When Zn4Se3F2 (space group I4_1/amd) is calculated with r2SCAN+rVV10, the ΔEf is -1.4 eV atom⁻¹. We ran DFT (r2SCAN) on La4Ni2Sn5 (space group C2/m) and found that its ΔEf is -0.8 eV atom⁻¹. We ran rev-vdW-DF2 on VPt2Se3Te3 (space group P3m1) and found that its ΔEf is -0.4 eV atom⁻¹. We ran DFT (r2SCAN) on YSc2Ge (space group P4_2/n) and found that its ΔEf is -0.5 eV atom⁻¹. We ran TM on Mg3WPt12 (space group P4/mmm) (remark: doubtful: it includes the strain energy of another functional's geometry) and found that its ΔEf is -0.5 eV atom⁻¹. When V2IrRh5 (space group Amm2) is calculated with PET-OMAD-S (machine-learned potential), the ΔEf is -0.4 eV atom⁻¹. When FrAsH (space group C2/m) is calculated with r2SCAN+rVV10, the ΔEf is -0.4 eV atom⁻¹. We ran DFT (r2SCAN) on AgV2AsO8 (space group P-3m1) and found that its ΔEf is -1.8 eV atom⁻¹.